Calculated properties

SG4 gives Nb4TaMo in P-3m1, #164 a volume of the conventional unit cell (6 atoms) of 102.8 Å³ and a volume per atom of 17.14 Å³.
r²SCAN gives La2Hf3NTe2 in I4/mmm, #139 a unit-cell volume (Z = 4) of 795.5 Å³.
PET-OMat-S (machine-learned potential) gives GaSb in Pa-3, #205 a unit cell volume of 439.1 Å³ and a number of atoms in the cell of 16.
r²SCAN gives GaV4S8 in F-43m a unit cell volume of 914.2 Å³ and a number of formula units Z of 4.
r²SCAN predicts that Ba2Ag4CuGe3 in P-4m2, #115 has a conventional cell volume of 226.8 Å³ and a number of formula units Z of 1.
r²SCAN gives natalyite (NaVSi2O6) a cell volume (Z = 4) of 426.8 Å³.
HSE predicts that Cs3(NO2)2(N3) in Imm2, #44 has a unit-cell volume (24 atoms) of 633.1 Å³.
DFT-LDA predicts that SrHOBr in P3m1 has a cell volume (4 atoms) of 70.71 Å³ and a volume per atom of 17.68 Å³.
r²SCAN predicts that CsRb3Cd4O2S4 in P1, #1 has a unit-cell volume of 365.1 Å³ and a number of formula units Z of 1.
HSE gives La3TiO6 in Cmc21, #36 a cell volume V (40 atoms) of 641.2 Å³ and a volume per atom of 16.03 Å³.
r²SCAN gives TiAl3Cu12 in Fmm2, #42 a unit cell volume (64 atoms) of 780.2 Å³.
MACE-MPA-0 (machine-learned potential) gives FePb2TaO6 in Pmma, #51 (remark: not the ground state) a unit-cell volume (20 atoms) of 266.0 Å³.
r²SCAN gives Hf2Cu2Al3 in Cmcm a unit cell volume (28 atoms) of 451.6 Å³.
r²SCAN+D4 predicts that HgSe in P-3m1 has a unit cell volume (4 atoms) of 115.7 Å³.
GGA-PBEsol predicts that Pd9Zn9Si2 in P21/c, #14 has a unit cell volume (Z = 4) of 1142 Å³.
PET-MAD-S 1.6+D3(BJ) (machine-learned potential) gives Sc2In2AlGa2N7 in Cm a unit cell volume (Z = 2) of 298.1 Å³ and a volume per atom of 10.65 Å³.
DFT-LDA gives Ru3Rh in Pm-3m, #221 a volume of the unit cell (4 atoms) of 52.90 Å³.
r²SCAN gives LiScGa2Cl6 in P21/c, #14 a unit cell volume (20 atoms) of 475.8 Å³.
GGA-PBE predicts that CuAl2-type Mo2B has a cell volume V (Z = 4) of 146.9 Å³.
r²SCAN gives PbHg3Se2Te2 in Cm, #8 a cell volume V (Z = 2) of 525.6 Å³.
HSE predicts that CrP4 in C2/c, #15 has a volume of the conventional unit cell of 313.6 Å³ and a number of atoms in the cell of 20.
r²SCAN predicts that Ba4ThO6 in R-3c, #167 has a cell volume (hexagonal axes) of 1323 Å³ and a number of formula units Z of 6.
GGA-PBE predicts that SrCaZr2O6 in Cmmm has a unit cell volume of 277.5 Å³ and a number of formula units Z of 2.
r²SCAN+rVV10 gives 2H-WTe2 in P63/mmc a volume of the conventional unit cell (6 atoms) of 155.0 Å³.
GGA-PBE predicts that TaV in Cmmm, #65 has a unit cell volume of 64.47 Å³ and a number of atoms in the cell of 4.
GGA-PBEsol gives Cr3Si4 in I4/mmm, #139 a unit cell volume (Z = 2) of 162.3 Å³.
r²SCAN predicts that Li4CoCu7Si4 in P-43m, #215 has a unit cell volume of 182.9 Å³ and a number of formula units Z of 1.
GGA-PBEsol gives AlGa3AsSb3 in Cm, #8 a cell volume of 436.5 Å³ and a number of formula units Z of 2.
MACE-MPA-0 (machine-learned potential) gives ErTiSi in P4/nmm, #129 a unit cell volume of 118.6 Å³, a number of formula units Z of 2 and a volume per atom of 19.77 Å³.
r²SCAN+rVV10 gives W2CCl2 in P-3m1, #164 a unit-cell volume of 83.00 Å³ and a number of formula units Z of 1.
BLYP predicts that Nb3CP2 in R32, #155 has a unit cell volume (hexagonal axes) of 279.2 Å³ and a number of formula units Z of 3.
DFT-LDA gives Sn2Ge5Si in P3m1, #156 a cell volume V of 201.5 Å³ and a number of formula units Z of 1.